Calculated properties

r2SCAN meta-GGA gives BaAm2Si2S8 in Cc a Ba 5p PDOS per atom integrated over occupied states of 6.0, a DOS-weighted average of E − E_VBM over occupied Ba 5p states of -12.04 eV, an Am 6d PDOS per atom integrated over occupied states of 1.8, an Am 5f PDOS per atom integrated over occupied states of 6.3, a DOS-weighted average of E − E_VBM over occupied Am 5f states of -0.81 eV and a Si 3p PDOS per atom integrated over occupied states of 2.2.
r2SCAN meta-GGA gives KHSeO3 in P-1 a conduction-band effective mass at 8° from the c axis of 1.1 m_e, a m_e* at 7° from the (010) plane normal of 1.4 m_e and an effective mass of conduction electrons along a direction inclined 8° to the reciprocal lattice vector a* of 4.3 m_e.
r2SCAN meta-GGA predicts that CeMg3 in Fm-3m has a Fermi-level density of states of 0.57 per eV per atom.
HSE06 + spin-orbit coupling predicts that electrons in the conduction band of LiCaN in Pnma has a maximum power factor per unit relaxation time (PF/τ) at 300 K of 2.3 ×10¹⁰ W/(m K² s), a maximum power factor per unit relaxation time (PF/τ) at 600 K of 6.3 ×10¹⁰ W/(m K² s) and a maximum power factor per unit relaxation time (PF/τ) at 900 K of 11 ×10¹⁰ W/(m K² s).
SevenNet-0 (machine-learned potential) predicts that YAlO3 in Imma has a formation energy of -3.32 eV/atom. Experimentally, YAlO3 (perovskite, Pnma) has a formation enthalpy of -1813.4 kJ/mol, or -3.7589 eV/atom (298 K).
r2SCAN meta-GGA gives Rb2PbCr2O8 in R-3m an energy separation between the two highest valence bands of 0.34 eV.
r2SCAN meta-GGA gives EuPdF6 in R-3 an effective density of states in the valence band at 300 K of 3.9e+20 cm⁻³, a separation of the two highest valence bands in the VBM spin channel of 0.28 eV and an energy separation between the spin-up and spin-down valence-band maxima of 1.38 eV.
DFT (PBEsol) gives Mg3Hg2ZnTe6 in P3m1 (remark: doubtful) a κ_ph ∥ c at 300 K of 1.009 W/(m·K).
r2SCAN meta-GGA predicts that Hf2Ti2CrN4 in Cm (remark: doubtful) has an enthalpy of mixing ΔH_mix from the I4/m end members Ti4CrN4 and Hf4CrN4 of 22.27 meV atom⁻¹.
r2SCAN meta-GGA gives LaY2AlO in P4/mmm a bulk modulus B of 80 GPa.
PBEsol+DMFT predicts that ScRuNiSn in F-43m has a largest screened d-shell local moment in the paramagnetic phase of 0.155 μB, a largest equal-time local magnetic moment of any d shell of 1.428 μB and a mass enhancement factor of 1.264.
WC predicts that Ru4PtGa5 in P4/mmm has a volume of 13.7 A^3/atom.